First-principles data

Within r2SCAN+rVV10 and r2SCAN, SbSeS5 (P1) is found to have a centre wavenumber of the strongest Raman band of 286 cm^-1, an area % of the strongest Raman peak of 11, a Raman scattering efficiency S of the strongest mode of 2400 ×10⁻⁹ per cm per sr, a Raman efficiency summed over all modes of 21000 ×10⁻⁹ per cm per sr and a directionally averaged high-frequency permittivity of 5.77. Within r2SCAN meta-GGA, Ba3GeO5 (P-43m) is found to have a centre wavenumber of the strongest Raman band of 745 cm^-1, an area % of the strongest Raman peak of 38, a Raman scattering efficiency S of the strongest mode of 94 ×10⁻⁹ per cm per sr, a Raman efficiency summed over all modes of 250 ×10⁻⁹ per cm per sr and a directionally averaged high-frequency permittivity of 3.43. hydrohalite (NaCl·2H2O) was studied in r2SCAN+rVV10 and r2SCAN, where its centre wavenumber of the strongest Raman band equals 3530 cm^-1, its area % of the strongest Raman peak equals 24, its Raman scattering efficiency S of the strongest mode equals 59 ×10⁻⁹ per cm per sr, its Raman efficiency summed over all modes equals 250 ×10⁻⁹ per cm per sr and its directionally averaged high-frequency permittivity equals 2.21. Zn2Ge2AsP3 (C2) was studied in r2SCAN meta-GGA, where its centre wavenumber of the strongest Raman band equals 254 cm^-1, its area % of the strongest Raman peak equals 23, its Raman scattering efficiency S of the strongest mode equals 2300 ×10⁻⁹ per cm per sr, its Raman efficiency summed over all modes equals 10000 ×10⁻⁹ per cm per sr and its directionally averaged high-frequency permittivity equals 11.15. HgZn3S4 (Pmn21) was studied in r2SCAN meta-GGA, where its centre wavenumber of the strongest Raman band equals 275 cm^-1, its area % of the strongest Raman peak equals 37, its Raman scattering efficiency S of the strongest mode equals 340 ×10⁻⁹ per cm per sr, its Raman efficiency summed over all modes equals 920 ×10⁻⁹ per cm per sr and its directionally averaged high-frequency permittivity equals 6.01. Within r2SCAN meta-GGA, Ca2MgAsP (Cmc21) is found to have a centre wavenumber of the strongest Raman band of 208 cm^-1, an area % of the strongest Raman peak of 22, a Raman scattering efficiency S of the strongest mode of 300 ×10⁻⁹ per cm per sr, a Raman efficiency summed over all modes of 1400 ×10⁻⁹ per cm per sr and a directionally averaged high-frequency permittivity of 7.42. Within r2SCAN+rVV10 and r2SCAN, ordered Cd0.5Zn0.5Se (Cm) is found to have a centre wavenumber of the strongest Raman band of 50 cm^-1, an area % of the strongest Raman peak of 42, a Raman scattering efficiency S of the strongest mode of 200 ×10⁻⁹ per cm per sr, a Raman efficiency summed over all modes of 480 ×10⁻⁹ per cm per sr and a directionally averaged high-frequency permittivity of 6.50. Within r2SCAN meta-GGA, Sr3Ga3Ge2SbO14 (P321) is found to have a centre wavenumber of the strongest Raman band of 556 cm^-1, an area % of the strongest Raman peak of 26, a Raman scattering efficiency S of the strongest mode of 67 ×10⁻⁹ per cm per sr, a Raman efficiency summed over all modes of 260 ×10⁻⁹ per cm per sr and a directionally averaged high-frequency permittivity of 3.25.